Q: What does GGA-PBEsol give for NaZnN (F-43m) (remark: doubtful: the cell is unstable against strain in DFT)?
A: The single-crystal elastic constant C11 is 226.8 GPa, the single-crystal elastic constant C12 is 24.56 GPa and the single-crystal elastic constant C44 is -28.45 GPa.

Q: What does r2SCAN+rVV10 give for MnP-type molybdenum monoarsenide?
A: The net spin moment is 0.0 μB/atom.

Q: What does r²SCAN give for NiPo2Cl (R-3m)?
A: The density is 8.50 g/cm3, the decomposition energy ΔEd (compound minus competing phases) is 75 meV per atom, the cohesive energy per atom is 2.94 eV/atom and the Fermi-level density of states is 0.35 per eV per atom.

Task: estimate the r2SCAN+rVV10 result for Ag2PtBr6 (R-3).
Answer: Vzz(Br) 50.06 10²¹ V/m², EFG asymmetry parameter η at Br 0.24, bromine-79 nuclear quadrupole resonance (NQR) frequency 188.7 MHz and ⁷⁹Br quadrupolar coupling constant CQ 373.7 MHz

Q: What does DD-r2SCANH with spin-orbit coupling give for CaAl2ThO6 (Pmn2_1)?
A: The calculated electronic band gap is 7.9 eV.

Task: estimate the r²SCAN result for thallium hexachloroplatinate (Fm-3m).
Answer: formation energy -1.0 eV/atom

Task: estimate the r²SCAN result for YZr3N4 (Pm-3m).
Answer: net spin moment 0.0 μB/atom

Q: What does r²SCAN give for Sr2Y3As3 (I4/mmm)?
A: The formation energy is -1.3 eV/atom.

Q: What does HSE06 give for Sr2TiSiO6 (Fm-3m)?
A: The atomic volume is 11 Å3/atom.

Task: estimate the r²SCAN result for alpha-yttrium dicarbide (-3% strain along the [001] axis, no transverse cell relaxation).
Answer: wavenumber of the lowest-lying optical phonon at the Brillouin zone centre (negative if imaginary) 319.2 cm⁻¹

Q: What does r2SCAN+U give for KCdCl3 (C2/c) (no spin)?
A: The density is 3.05 g/cm3.
As measured, KCdCl3 (E24, Pnma) has a density of 3.33 g/cm³.

Task: estimate the MACE-MPA-0 (machine-learned potential) result for BeZnS2 (P-4m2).
Answer: wavenumber of the lowest-lying optical phonon at the Brillouin zone centre (negative if imaginary) 139.2 cm⁻¹